DFT results

HSE06, of the electrons alone, at long wavelengths predicts that monoclinic TiO(SeO$_{3}$) [P2$_{1}$/c] has a birefringence magnitude of 0.162 and a refractive index of 1.972.